Calculated properties

formula  space group  theory  remark  result
LaAgSn  P6$_{3}$mc  DFT-r2SCAN  -  cell volume (6 atoms) 160.8 Å³; volume per atom 26.80 Å³
In$_{3}$AlP$_{3}$As  Amm2  DFT-PBEsol  -  cell volume (16 atoms) 395.1 Å³
LiMg2  P-6m2  PET-OMat-S (machine-learned potential)  -  cell volume 129.4 Å³; number of formula units Z 2; volume per atom 21.57 Å³
fcc Ru  -  DFT-PBEsol  -  cell volume 53.54 Å³; number of atoms in the cell 4; volume per atom 13.38 Å³
CaF2  Fm-3m  DFT (LDA)  -  cell volume (Z = 4) 151.0 Å³
CuSnO$_{3}$  R32  DFT-r2SCAN  -  cell volume (hexagonal axes) 339.1 Å³; number of atoms in the cell 30
SnF$_{4}$  C2/c  rVV10  -  cell volume 239.7 Å³; number of formula units Z 4
CaAuAgIn  F-43m  DFT-r2SCAN  -  cell volume 340.3 Å³; number of formula units Z 4
GaP  R$\bar{3}$m  DFT-PBE  -  cell volume (hexagonal axes) 251.9 Å³; number of atoms in the cell 12
Y4IrS3  Cmmm  DFT-r2SCAN  -  cell volume 356.5 Å³; number of formula units Z 2
Zr$_{7}$TiO$_{4}$  P3m1  SevenNet-l3i5 (machine-learned potential)  doubtful: it relaxed to a cell whose proportions differ from the given one's by over 8%  cell volume 185.2 Å³; number of formula units Z 1
SrAu$_{2}$Se$_{4}$  I4$_{1}$/a  SevenNet-0 (machine-learned potential)  -  cell volume 767.0 Å³; number of formula units Z 4
zincblende HgSe  -  Stillinger-Weber (force field)  -  cell volume 225.2 Å³; number of formula units Z 4
Sr$_{2}$In$_{2}$Sn$_{3}$  C2/m  DFT-r2SCAN  -  cell volume (Z = 2) 425.6 Å³; volume per atom 30.40 Å³
Mg4La2PtZn  Amm2  DFT-PBEsol  -  cell volume 372.3 Å³; number of formula units Z 2; volume per atom 23.27 Å³
GaAl$_{2}$As$_{3}$  Imm2  MACE-MPA-0 (machine-learned potential)  -  cell volume (12 atoms) 281.8 Å³